| formula | space group | system | method | result |
|---|---|---|---|---|
| RhCu2Au | I4/mmm, tetragonal | - | DFT-r2SCAN | volume 14 Å3/atom |
| CaVO2 | R-3m, rhombohedral | start: r²SCAN | G₀W₀@r2SCAN | G0W0 quasiparticle band gap (r2SCAN starting point) 2.87 eV; spin-conserving E_g^dir (G0W0/r²SCAN) 2.91 eV; CBM exchange splitting ΔE_ex (G₀W₀/r²SCAN) 0.00 eV; valence band edge spin splitting (G0W0 on r2SCAN) 0.00 eV |
| Ti5In2C3 | R-3m, rhombohedral | - | DFT-r2SCAN | small-sphere absorption in water over the 400–700 nm range 13 μm²/μm³; small-sphere absorption in water over the 700–1350 nm range 5.3 μm²/μm³ |
| Er2AlSi2 | Immm, orthorhombic | - | DFT-r2SCAN | bulk modulus B 98 GPa |
| CuP4S3Br | P-1 | - | r2SCAN+rVV10 | G 9 GPa; Young's modulus 23 GPa |
| CoNi2 | Immm, orthorhombic | - | G₀W₀@PBEsol | τ_e at 2 eV (G₀W₀, PBEsol starting point) 2.9 fs; electron IMFP at 2 eV from PBEsol-based G0W0 3.1 nm; electron IMFP at 5 eV from PBEsol-based G0W0 1.8 nm; τ_h at 2 eV (G₀W₀, PBEsol starting point) 1.8 fs; hole IMFP at 2 eV from PBEsol-based G0W0 0.4 nm; λ_maj/λ_min for 2 eV electrons (G0W0/PBEsol) 7.9 |
| PdPt3In | Pnma | - | DFT-r2SCAN | ε_2^inter(0.5 eV) 126; ε_2^inter(0.75 eV) 70; ε_2^inter(1 eV) 58; ε_2^inter(1.25 eV) 41; ε_2^inter(1.5 eV) 31; ε_2^inter(2 eV) 22 |
| Ga2Te2Se | Cc, monoclinic | - | r2SCAN+rVV10 and r2SCAN | elastic constant C44 20.9 GPa; elastic constant C55 18.9 GPa; elastic constant C66 13.0 GPa; elastic constant C15 0.8 GPa; elastic constant C25 -1.0 GPa; elastic constant C35 2.8 GPa |
| CsCdScO3 | Cmcm | - | r2SCAN shifted to the HSE06 gap | refractive index n (λ → ∞) 1.94; high-frequency dielectric constant 3.77; n(589 nm) 1.98; long-wavelength Δn 0.048; Δn at 589 nm 0.051; Abbe number V_d 34 |
| ScInS2 | R-3m | - | DFT-HSE06 | volume 23 Å3/atom |
| C20H8S2 | P21/c, monoclinic | - | r2SCAN+rVV10 | electron effective mass m_e* along the b direction 7.8 m₀; electron mass 3° off the a-axis 8.8 m₀ |
| Ba3InN | C2/m, monoclinic | - | r2SCAN+rVV10 | volume 35 Å3/atom |
| LiCa2MnH6 | Fm-3m, cubic | - | DFT-r2SCAN | ΔE_hull 0.0 meV per atom; cohesive energy per atom 2.83 eV per atom; ρ_calc 2.73 g/cm3 |
| CaGa2Ge2 | P-3m1 | - | DFT-r2SCAN | orbital-resolved DOS at E_F for Ca 3d (eV⁻¹ per Ca atom) 0.093; orbital-resolved DOS at E_F for Ga 4s (eV⁻¹ per Ga atom) 0.068; orbital-resolved DOS at E_F for Ga 4p (eV⁻¹ per Ga atom) 0.062; orbital-resolved DOS at E_F for Ge 4s (eV⁻¹ per Ge atom) 0.019; orbital-resolved DOS at E_F for Ge 4p (eV⁻¹ per Ge atom) 0.15 |
| MgAs2Se4(001) surface | C2/m, monoclinic | - | DFT-r2SCAN | surface energy γ 0.1 J m-2 |
| HfW2NbSi4 | Pmm2, orthorhombic | - | DFT-HSE06 | calculated band gap E_g 0.0 eV |